sodium bismuth tungstate in I-4
functional: DFT-PBEsol
lowest optical-branch frequency at the BZ center (negative for an imaginary mode): 62.30 cm-1

Cu3BaSb2 in C2/m
functional: DFT (r2SCAN)
⟨q_Bader⟩(Ba): 1.27 e
⟨q_Bader⟩(Cu): 0.00 e
⟨q_Bader⟩(Sb): -0.63 e

Ca5Ga2N4 in Cmce
functional: DFT (r2SCAN)
volume magnetization μ_0M: 0.042 T
spin polarisation P(E_F): 69 %

ZnCa2O3 in Immm, using the Sr2ZnO3 cell parameters
functional: BEEF-vdW
calculated minimum vertical band gap: 1.613 eV

CrPtSbO6 in P42nm
functional: r2SCAN+U
rms vibrational amplitude of platinum along a single axis at T = 298 K: 0.044 Å
rms vibrational amplitude of chromium along a single axis at T = 298 K: 0.052 Å
rms vibrational amplitude of antimony along a single axis at T = 298 K: 0.048 Å
rms vibrational amplitude of oxygen along a single axis at T = 298 K: 0.073 Å

LiYF4 in I41/a, at 600 K
functional: DFT (r2SCAN)
cubic anharmonicity of the forces at classical thermal amplitudes as a percentage of the harmonic term: 26
four-phonon share of heat-carrying phonon scattering in per cent: 14
percentage of κ_lat carried by phonon coherences: 23

Bi2Mn3Sb in P63/mmc, start: PBEsol
functional: G₀W₀@PBEsol
PBEsol+G0W0 quasiparticle lifetime of electrons 2 eV above the Fermi level: 2.3 fs
electron inelastic mean free path at 2 eV (G0W0 on top of PBEsol): 1.1 nm
τ_h at 2 eV (G₀W₀, PBEsol starting point): 5.3 fs
hole inelastic mean free path at 2 eV (G0W0 on top of PBEsol): 1.3 nm
electron inelastic mean free path at 5 eV (G0W0 on top of PBEsol): 1.0 nm
λ_maj/λ_min for 2 eV electrons (G0W0/PBEsol): 8.8

Zn4TaTi5 in P4/mmm
functional: DFT (r2SCAN)
electric field gradient V_zz at Ta: 16.4 ×10²¹ V/m²
Ta quadrupolar asymmetry parameter η_Q: 0.00
Ta NQCC (absolute value): 1259 MHz
highest Ta NQR frequency: 270 MHz

Hf3Ge2P in Immm
functional: DFT (r2SCAN)
ρλ product along the least favorable axis: 20.9 ×10⁻¹⁶ Ω m²

Li3Nb3MoRu4Ge4 in R3m, temperature: 300
functional: DFT (r2SCAN)
four-phonon contribution to the total scattering rate of heat-carrying phonons at 300 K (BTE, r2SCAN): 4.1 %
phonon mean free path at 50% cumulative lattice thermal conductivity at 300 K (BTE, r2SCAN): 56.9 nm
relative increase in r²SCAN κ_lat at T = 300 K on removing phonon-isotope scattering: 9.6 %

Ni4PtMn in Cmmm, -1.5% [100] uniaxial strain
functional: DFT (r2SCAN)
lattice constant a: 3.585 Å
cell length b: 10.81 Å
c lattice constant: 3.672 Å
crystal density: 11.31 g/cm3
nearest-neighbor distance averaged over all atoms: 2.482 Å
minimum first-shell distance around Pt: 2.566 Å

melilite-type Be2LiNa2F7
functional: DFT (r2SCAN)
conduction-band effective mass parallel to the ab plane: 0.63 m0
m_e* along c: 0.66 m0

tetragonal CsN3(110) covered by rhombohedral Bi2Se3(0001)
functional: r2SCAN+rVV10
W_sep: 0.118 J/m2
shortest interatomic distance across the interface: 3.69 Å
interface dipole: 0.842 eV

Pm-3m K3OI(100) on Pm-3m SrTiO3(100)
functional: r2SCAN+rVV10
W_sep: 2.58 J/m2
shortest interatomic distance across the interface: 1.80 Å
interface dipole: -3.18 eV

InScBa2S5 in Cmc21, at a temperature of 600 K
functional: r2SCAN+rVV10
lattice component of thermal conductivity (κ_l): 1.1 W m⁻¹ K⁻¹
κ_lat without phonon-isotope scattering: 1.1 W m⁻¹ K⁻¹
phonon thermal conductivity for a grain size of 100 nm: 0.95 W m⁻¹ K⁻¹
lattice contribution to the thermal diffusivity: 0.71 mm²/s
ρc_v: 1.59 MJ/(m³ K)
heat-capacity-weighted anharmonic linewidth-to-frequency ratio in percent: 4.8

ScBaRbSi3O9 in P21/c, aluminum dopant on a silicon site (Al_Si), Wyck. 4e, frac. coords [0.25, 0.75, 0.82]
functional: DD-RSH-CAM
remark: further charges may be stable
(0/1−) level relative to the valence band maximum: 2.96 eV
(0/1−) level's depth below the conduction band minimum: 5.76 eV

SnHf2GeO8 in I-4m2, applied [110]–[001] shear of +1.5%
functional: DFT (r2SCAN)
energy relative to the unstrained structure: 0.615 meV atom⁻¹
σ_shear: 1.025 GPa

Co3P in P4/nmm
functional: DFT (r2SCAN)
crystal density: 7.78 g/cm3
E_hull (compound itself excluded from the hull): 33 meV atom⁻¹
cohesive energy E_c: 4.70 eV atom⁻¹
DOS at E_F: 0.55 per eV per atom

ordered MgTe0.5Se0.5 in I-42d
functional: r2SCAN+rVV10
mean atomic volume: 29 A^3/atom

cubic NaCl(100)/cubic GaSb(100)
functional: r2SCAN+rVV10 with HSE06 band edges
valence band offset of NaCl with respect to GaSb: -3.81 eV
conduction band offset of NaCl with respect to GaSb: 2.26 eV

U2Na5Cl12 in P-1
functional: hybrid DFT (HSE06)
calculated band gap E_g: 0.1 eV

ZnCd4S2Se3 in Imm2
functional: DFT (r2SCAN)
formation enthalpy: -0.8 eV atom⁻¹

delafossite silver gallium oxide in R-3m
functional: vdW-DF-cx
formation enthalpy: -1.3 eV atom⁻¹

YAgCr2O8 in I-4
functional: DFT (r2SCAN)
remark: without LO-TO splitting
highest phonon wavenumber at q = 0 (without LO–TO splitting): 907 cm-1